Calculated properties

Within HSE06 hybrid DFT, LuBi₂O₄I (space group P4/mmm, tetragonal) is found to have a computed smallest direct band-gap energy Eg,dir of 2.75 eV, a computed Eg (with SOC) of 1.78 eV and a computed Eg^dir (with SOC) of 2.02 eV.
Al₂SiSe (space group Pna2₁, orthorhombic) was studied in HSE06 hybrid DFT, where its computed band gap Eg equals 1.95 eV.